When orthorhombic ordered GeS<sub>0.6</sub>Se<sub>0.4</sub> (#71) is calculated with MACE-MPA-0 (machine-learned potential) (remark: without LO-TO splitting), the highest zone-center phonon frequency is 221 cm⁻¹. When rhombohedral O<sub>3</sub>Sn<sub>2</sub> (#148) (biaxial ε<sub>∥</sub> = +2.4%, (0001) plane) is calculated with LDA (remark: doubtful: it relaxed to a cell whose proportions differ from the given one's by over 8%; without LO-TO splitting), the highest zone-center phonon frequency is 589 cm⁻¹. We ran r2SCAN on hexagonal SeV (#194) (remark: without LO-TO splitting) and found that its highest zone-center phonon frequency is 258 cm⁻¹. When tetragonal BeCl<sub>4</sub>Cu<sub>2</sub> (#121) (under 8 GPa) is calculated with GFN1-xTB (tight binding) (remark: doubtful: it relaxed to a cell whose proportions differ from the given one's by over 8%; without LO-TO splitting), the highest zone-center phonon frequency is 595 cm⁻¹. When orthorhombic Ba<sub>5</sub>O<sub>10</sub>Ta<sub>2</sub> (#36) is calculated with r2SCANh (remark: without LO-TO splitting), the highest zone-center phonon frequency is 816 cm⁻¹. When tetragonal AlBeGaSe<sub>4</sub> (#82) (biaxial ε<sub>∥</sub> = -0.8%, (001) plane) is calculated with HSE06 (remark: without LO-TO splitting), the highest zone-center phonon frequency is 491 cm⁻¹. We ran r2SCAN+U on monoclinic Ag<sub>2</sub>CoF<sub>6</sub>Zn (#14) (remark: without LO-TO splitting) and found that its highest zone-center phonon frequency is 505 cm⁻¹. We ran r2SCAN on orthorhombic Hg<sub>4</sub>SSe<sub>4</sub>Zn (#44) (remark: without LO-TO splitting) and found that its highest zone-center phonon frequency is 251 cm⁻¹.